## KMnSb (#129)
r²SCAN results
T_MFA: 808 K
ΘCW: -1380 K
magnon bandwidth: 89 meV

## PtGe2Te2Se2 (#12)
r²SCAN shifted to the HSE06 gap+SOC results
RI (589 nm, ⊥ bc plane): 4.51
RI at 589 nm (along c): 3.90
refractive index n along [010] at λ = 589 nm: 4.89

## LaPd2In4 (#62)
r²SCAN results
⟨V_Bader⟩(La): 22.9 Å^3
⟨V_Bader⟩(Pd): 22.5 Å^3
⟨V_Bader⟩(In): 21.9 Å^3

## orthorhombic Ca3SiO(001) with a L12 VRh3(110) overlayer
r²SCAN+rVV10 results
shortest distance across the interface: 2.31 angstrom
interface dipole (ID): 2.28 eV

## TaON (I41md)
r²SCAN results
energy separation between the two highest valence bands: 0.00 eV

## La4CoBiSb (#38)
PBEsol+DMFT results
largest persistent d-electron local moment in the paramagnet: 0.079 μB
instantaneous d-shell moment (maximum over sites): 1.385 μB
effective mass enhancement: 1.035

## Ca3AsBrCl2 (#123)
rVV10 results
bulk modulus B: 40 GPa

## Y6As3P2Se (#12)
r²SCAN results
bulk modulus B: 86 GPa

## EuGe3I8 (#156)
r²SCAN+rVV10 results
magnetic moment at the Eu site: 6.91 μB

## tetragonal SrMoO4(001) on an orthorhombic La2TiO5(001) substrate, coincidence cell 2
r²SCAN+rVV10 with HSE06 band edges results
valence band offset ΔEv (positive if lower in La2TiO5): -0.924 eV
conduction band offset ΔEc (positive if lower in La2TiO5): -0.836 eV

## MnTa2Se5 (#63)
r²SCAN+rVV10 results
EFG Vzz (Mn): -2.38 ×10²¹ V/m²
quadrupole asymmetry parameter for manganese: 0.83
Mn quadrupolar coupling constant CQ (absolute value): 19.0 MHz
highest-frequency Mn NQR line: 5.16 MHz
EFG Vzz (Ta): -13.3 ×10²¹ V/m²
quadrupole asymmetry parameter for tantalum: 0.18

## C4H10Se (P21), at 3 GPa
r²SCAN+D3(BJ) results
electron band mass: 0.95 m_0

## ordered HfSTe0.5Se0.5 (#26)
r²SCAN+rVV10 results
remark: doubtful: it includes the strain energy of another functional's geometry
heat of formation: -1.56 eV/atom

## Sr2Rh4ZnAs3 (P-4m2)
r²SCAN results
superconducting pairing gap: 0.29 meV
spread in the pairing gap Δ: 54 %
London penetration depth λL: 69 nm
coherence length ξ: 190 nm
renormalized Sommerfeld coefficient γ0(1 + λep): 19 mJ/(K² mol of formula units)
total density of states at EF (spin up + spin down): 0.52 per eV per atom

## ScVO2(SeO3)2 (#14)
r²SCAN shifted to the HSE06 gap results
direct absorption onset at α = 1 μm⁻¹: 4.21 eV
calculated absorption onset relative to the band gap: 0.07 eV
direct absorption onset at α = 10 μm⁻¹: 4.50 eV
589 nm absorption coefficient due to k-conserving transitions: 0.00 per μm
ideal solar cell efficiency for a 0.5 μm thick absorber with direct absorption only: 0.0 %

## NiPdPt4 (#123)
r²SCAN results
N(EF): 1.08 per eV per atom

## Tl3La2CeSe6 (#12)
HSE results
calculated VBM–CBM gap: 2.06 eV

## ordered ZnSe0.5S0.5 (#156)
r²SCAN results
largest thickness-shear coupling k²: 0.4 %
maximum effective transverse piezoelectric coefficient e31,f: 0.12 C m⁻²
highest figure of merit for piezoelectric energy harvesting: 0.2 GPa

## CrGa (#166)
r²SCAN results
magnetization: 0.034 T
spin polarisation P(EF): -14 %

## cubic antiperovskite Na3OCl(110) with a tetragonal AlGaAs2(112) [zincblende (110)] overlayer
r²SCAN+rVV10 results
work per unit area to separate the interface into two free surfaces: 0.27 J/m²
shortest distance across the interface: 3.04 angstrom
interface dipole (ID): 1.14 eV

## RbVO2(SO4)·3H2O (#4)
r²SCAN results
maximum longitudinal piezoelectric stress coefficient: 0.27 C m⁻²
maximum longitudinal piezoelectric strain constant: 6.4 pC/N
maximum piezoelectric strain constant in shear: 11.8 pC/N
magnitude of dh: 5.8 pC/N
highest longitudinal piezoelectric coefficient g: 122 mV m/N
largest squared thickness coupling factor: 2.8 %

## Fr6NiSi2O8 (#2)
r²SCAN+U shifted to the HSE06 gap results
long-wavelength index of refraction: 1.78
ε∞: 3.16
real refractive index (589 nm): 1.81
zero-frequency electronic birefringence Δn(0): 0.036
Δn at 589 nm: 0.044
Vd: 36

## Nb2C (niobium hemicarbide) (#164)
r²SCAN results
unscreened intraband plasma energy: 3.17 eV
unscreened plasma energy (minimum over polarisation directions): 3.09 eV
percentage of solar radiation absorbed by an opaque slab: 45 %
T_lum (film thickness 10 nm): 20 %
average interband ε₂ between 800 and 2500 nm: 38

## ordered MgSe0.5S0.5 (#122)
r²SCAN results
remark: signs depend on the cell's orientation
second-order non-linear optical coefficient d14: -2.29 pm/V